Calculated properties

Compound	Space group	Case	Theory	Result
La4BiTeS2	Imma	-	r2SCAN+rVV10	Bi 6p-band center vs. EF (occupied states) -2.18 eV; Te 5s electron count per atom (filled states) 1.6; Te 5s-band center vs. EF (occupied states) -11.96 eV; Te 5p electron count per atom (filled states) 4.4; Te 5p-band center vs. EF (occupied states) -3.67 eV; S 3p electron count per atom (filled states) 4.5
tetragonal Mg₆ZnIn₂	P4₂/mnm	-	r2SCAN	ε2^inter(0.5 eV) 118; ε2^inter(0.75 eV) 74; ε2^inter(1 eV) 58; ε2^inter(1.25 eV) 51; ε2^inter(1.5 eV) 36; ε2^inter(2 eV) 15
Sr2MgS3	P-3m1	-	PBEsol	elastic tensor component C13 39.41 GPa; elastic tensor component C33 103.4 GPa; elastic tensor component C44 41.56 GPa; VRH Poisson's ratio 0.262; aggregate compressional wave velocity VP 5.451 km/s; transverse sound velocity vt of the polycrystalline aggregate 3.095 km/s
hexagonal boron arsenide	P6₃mc	carriers: holes	full matrix elements in PBEsol, on HSE06's bands	μh from full matrix elements 3700 cm2/V·s
orthorhombic Ta₂AuZn	Cmm2	-	TM	enthalpy of formation -0.07 eV atom⁻¹
monoclinic CuRhSe₂	P2₁/m	-	r2SCAN shifted to the HSE06 gap	calculated excess of the optical onset over the energy gap 0.57 eV; direct absorption edge (α = 10 μm⁻¹) 1.56 eV; 589 nm absorption coefficient due to k-conserving transitions 38 per μm; theoretical maximum power conversion efficiency of a 0.5 μm thick solar cell from direct absorption 15.7 %
rhombohedral Al₅N₃As₂	R3m	-	r2SCAN	density of states within about 0.2 eV of the Fermi energy 0.151 states/eV per atom
orthorhombic Ca₂VO₄ (111) surface	Pbam	terminated by 2 O over CaO, from the bulk band edges	r2SCAN+U	surface ionisation energy 3.90 eV
orthorhombic CsPSSe₂ (110) surface	Immm	thickness t = 22.7 Å	HISS	calculated minimum direct band gap 2.899 eV
V4GaGe	P4/mmm	-	r2SCAN	enthalpy of formation -0.31 eV atom⁻¹
cubic Pb₂AlNbO₆	Fm3̄m	under uniaxial strain of +1.2% in the [110] direction	r2SCAN	calculated Eg 2.87 eV
monoclinic Fe₂Pd₈Ag (100) surface	C2/m	thickness t = 19.8 Å	PBEsol	surface formation energy 2.13 J m-2